Simulation summary

Crystal & Space group & Method & Result & experiment \\
\hline
orthorhombic ZnGeN2 & Pna21 & r2SCAN & ε_∞ 5.52; lattice contribution to the permittivity ε_latt 4.51; refr. index 2.35; Δn 0.031; below-gap reflectance 0.162; α_el 6.51 Å³ per formula unit & ZnGeN2 (Pna21): refractive index 2.46 (film, at 632.8 nm, along c, ellipsometry) \\
Ba3YInS6 & R-3c & r²SCAN and r²SCAN+rVV10 & ε_∞ 5.39; lattice contribution to the permittivity ε_latt 9.20; refr. index 2.32; Δn 0.122; below-gap reflectance 0.158; α_el 41.3 Å³ per formula unit & - \\
Ti3ZrO8 & Pc & HSE06 & ε_∞ 5.15; frequency of the softest optical mode at the Brillouin-zone center 108 cm-1; maximum zone-center phonon frequency with LO-TO splitting 881 cm-1 & - \\
FeMg7Si4O16 & P-1 & HSE06 & ε_∞ 2.77; refr. index 1.66; Δn 0.048; below-gap reflectance 0.062; α_el 25.9 Å³ per formula unit & Mg1.750Fe0.250SiO4 (alloy, olivine, Pnma): refractive index 1.6562 (single crystal, at 589 nm, least principal value, natural crystal, Fe includes minor Mn, Abbe crystal refractometer) \\
C4H4AgF4N2NbO & Cmce & HSE06 & ε_∞ 2.75; refr. index 1.66; Δn 0.098; below-gap reflectance 0.061; α_el 17.6 Å³ per formula unit & - \\
Pb3Zr2TiO9 & P3m1 & HSE06 & ε_∞ 5.48; refr. index 2.34; Δn 0.069; below-gap reflectance 0.161; α_el 29.9 Å³ per formula unit & - \\
BeZn3Te4 & P-43m & r²SCAN and r²SCAN+rVV10 & ε_∞ 7.58; lattice contribution to the permittivity ε_latt 2.26; refr. index 2.75; Δn 0.000; below-gap reflectance 0.218; α_el 34.9 Å³ per formula unit & - \\
C2H4Ba2F2O6S2 & P21/c & r²SCAN and r²SCAN+rVV10 & ε_∞ 2.57; lattice contribution to the permittivity ε_latt 4.28; refr. index 1.60; Δn 0.036; below-gap reflectance 0.053; α_el 18.9 Å³ per formula unit & - \\
RbUO3Cl & P21/m & r2SCAN & ε_∞ 3.32; lattice contribution to the permittivity ε_latt 6.75; refr. index 1.82; Δn 0.349; below-gap reflectance 0.085; α_el 13.3 Å³ per formula unit & - \\
ZrNbP3O12 & R3c & r2SCAN & ε_∞ 3.13; lattice contribution to the permittivity ε_latt 7.43; refr. index 1.77; Δn 0.036; below-gap reflectance 0.077; α_el 25.0 Å³ per formula unit & - \\
FeC2O4·2H2O & C2/c & HSE06 & ε_∞ 2.55; refr. index 1.60; Δn 0.241; below-gap reflectance 0.053; α_el 9.62 Å³ per formula unit & - \\
ZrAsO4F & C2/m & HSE06 & ε_∞ 3.29; refr. index 1.81; Δn 0.051; below-gap reflectance 0.084; α_el 9.39 Å³ per formula unit & - \\